Compound; Space group; Method; Result
Zr₂Ta₃Cr intermetallic; R-3m; DFT (PBEsol); "conventional cell volume (hexagonal axes, Z = 3) 331.6 Å³; volume per atom 18.42 Å³"
Pb2ZnTeF4; Pmn21; DFT (r2SCAN); conventional cell volume (32 atoms) 654.1 Å³
sodium thallium indium bromide Na₂TlInBr₄; P2/m; DFT (LDA); "conventional cell volume (8 atoms) 227.5 Å³; volume per atom 28.44 Å³"
S₂Sc₄Se₃; C2/m; r²SCAN+rVV10; "conventional cell volume 382.0 Å³; number of atoms in the cell 18; volume per atom 21.22 Å³"
mercury beryllium telluride HgBe₃Te₄; P-43m; r²SCANh; conventional cell volume (8 atoms) 203.4 Å³
plutonium antimonide PuSb; P6₃/mmc; DFT (LDA); "conventional cell volume 115.3 Å³; number of atoms in the cell 4"
O₂Ti-II; -; DFT (PBEsol); conventional cell volume (Z = 4) 121.8 Å³
CsRb2KH4; P4/mmm; DFT (PBEsol); "conventional cell volume 212.8 Å³; number of formula units Z 1"
tungsten germanide W₇Ge₃; P4/nmm; DFT (r2SCAN); "conventional cell volume (40 atoms) 617.6 Å³; volume per atom 15.44 Å³"
SrLa₃MgIn₃ intermetallic; R3m; PET-MAD-S 1.6 (machine-learned potential); conventional cell volume (hexagonal axes, Z = 3) 755.9 Å³
cubic Sn₃Y; -; DFT (LDA); conventional cell volume (Z = 1) 97.18 Å³
titanium rhodium tin germanide Ti₃Rh₆Sn₂Ge; Immm; SG4; conventional cell volume (24 atoms) 355.7 Å³
BrI₂LaNSm; C2/m; r²SCAN+rVV10; conventional cell volume (Z = 4) 737.0 Å³
HfTaAu; P4/nmm; DFT (r2SCAN); "conventional cell volume (6 atoms) 113.1 Å³; volume per atom 18.85 Å³"
PbWS2; P63/mmc; DFT (r2SCAN); conventional cell volume (Z = 2) 186.8 Å³
Br₆PtSe₂; P-1; rVV10; "conventional cell volume 277.8 Å³; number of atoms in the cell 9"